First-principles data

* zinc-blende AlAs in F-43m, Be on Al's site next to a vacancy of Al: DFT-r2SCAN (remark: the host may rearrange around Be_Al–v_Al(0); Be_Al–v_Al can rearrange into a lower defect; v_Al(+1) can rearrange into a lower defect; v_Al can rearrange into a lower defect) pair binding energy (Be_Al^{-} + v_Al^{+} -> (Be_Al-v_Al)^{0}, energy released on pairing) 0.75 eV
* ferroelectric orthorhombic hafnium oxide, Si_Hf–v_O: DFT-HSE06 pair binding energy (Si_Hf^{0} + v_O^{2+} -> (Si_Hf-v_O)^{2+}, energy released on pairing) 1.40 eV, pair binding energy (Si_Hf^{0} + v_O^{+} -> (Si_Hf-v_O)^{+}, energy released on pairing) 1.05 eV, pair binding energy (Si_Hf^{0} + v_O^{0} -> (Si_Hf-v_O)^{0}, energy released on pairing) 0.64 eV, pair binding energy (Si_Hf^{-} + v_O^{0} -> (Si_Hf-v_O)^{-}, energy released on pairing) 0.88 eV, pair binding energy (Si_Hf^{2-} + v_O^{0} -> (Si_Hf-v_O)^{2-}, energy released on pairing) 0.94 eV, pair binding energy (Si_Hf^{2-} + v_O^{-} -> (Si_Hf-v_O)^{3-}, energy released on pairing) 1.06 eV
* ordered Hf0.5Zr0.5O2 in Pc, Sr_Hf–Y_Zr, ordered mixed crystal: PBE0 pair binding energy (Sr_Hf^{0} + Y_Zr^{-} -> (Sr_Hf-Y_Zr)^{-}, energy released on pairing) 0.10 eV, pair binding energy (Sr_Hf^{2-} + Y_Zr^{-} -> (Sr_Hf-Y_Zr)^{3-}, energy released on pairing) -0.25 eV
* zinc-blende Si0.5Ge0.5, B_Si–v_Ge, ordered mixed crystal: DFT-r2SCAN (remark: B_Si–v_Ge(-2) can rearrange into a lower defect; B_Si(-1) can rearrange into a lower defect; v_Ge(-1) can rearrange into a lower defect) pair binding energy (B_Si^{-} + v_Ge^{-} -> (B_Si-v_Ge)^{2-}, energy released on pairing) -0.28 eV
* zinc-blende InP in F-43m, Sn on In's site next to a vacancy of In: DFT-HSE06 (remark: Sn_In–v_In(+1) can rearrange into a lower defect; Sn_In–v_In can rearrange into a lower defect; v_In(0) can rearrange into a lower defect; the host may rearrange around v_In(0); v_In can rearrange into a lower defect) pair binding energy (Sn_In^{+} + v_In^{0} -> (Sn_In-v_In)^{+}, energy released on pairing) 0.01 eV
* aluminum nitride, Ge_Al–v_Al: DFT-HSE06 (remark: v_Al can rearrange into a lower defect) pair binding energy (Fermi level at the valence band maximum, energy released on pairing) -0.50 eV, pair binding energy (Fermi level in the middle of the gap, energy released on pairing) 1.69 eV, pair binding energy (Fermi level at the conduction band minimum, energy released on pairing) 0.08 eV, pair binding energy (neutral pair from neutral constituents, energy released on pairing) 4.10 eV
* cubic diamond (carbon), P_C–H_i: DFT-r2SCAN pair binding energy (P_C^{+} + H_i^{0} -> (P_C-H_i)^{+}, energy released on pairing) -0.17 eV, pair binding energy (P_C^{+} + H_i^{-} -> (P_C-H_i)^{0}, energy released on pairing) 1.97 eV
* alpha-alumina, Cl_O–Zn_Al: DFT-r2SCAN pair binding energy (Cl_O^{+} + Zn_Al^{+} -> (Cl_O-Zn_Al)^{2+}, energy released on pairing) 0.05 eV, pair binding energy (Cl_O^{+} + Zn_Al^{0} -> (Cl_O-Zn_Al)^{+}, energy released on pairing) 0.50 eV, pair binding energy (Cl_O^{+} + Zn_Al^{-} -> (Cl_O-Zn_Al)^{0}, energy released on pairing) 1.04 eV